First-principles data

Calculations on Ti₃TaC₂N₂ in R3̄m, #166 with DFT (r2SCAN) yield a plasma energy ħω_p of 6.39 eV, a √⟨v_F²⟩ of 6.65 ×10⁵ m/s, a figure of merit ρ0λ of 8.44 ×10⁻¹⁶ Ω m², a min. plasma freq. of 6.37 eV, a Drude plasma energy (maximum over directions) of 6.40 eV and a best-axis ρλ of 8.42 ×10⁻¹⁶ Ω m². Calculations on SbSe₂ in C2/m, #12 with GW (G0W0 from r2SCAN) yield a theoretical direct band gap of 1.44 eV, a Z(VBM) of 0.75, a CBM quasiparticle weight Z of 0.78, a theoretical band-gap energy (incl. SOC) of 1.29 eV and a theoretical minimum direct band gap with spin-orbit coupling of 1.34 eV. With DFT (r2SCAN), we obtain for Cd₃HgSb₄As₄ in R3m, #160 ((0001) in-plane biaxial strain of +1.5%) (remark: without LO-TO splitting) a highest Γ-point phonon frequency of 172 cm^-1. Calculations on SrCaGe4 in F-43m with DFT (r2SCAN) yield an electron DOS effective mass of 0.35 m_0, an effective density of states in the conduction band at 300 K of 5.2e+18 cm^-3, a ΔE to next CB of 0.00 eV, an effective mass of a hole (m*h) of 0.062 m_0, a m*_DOS,h of 0.13 m_0 and an effective density of states in the valence band at 300 K of 1.1e+18 cm^-3.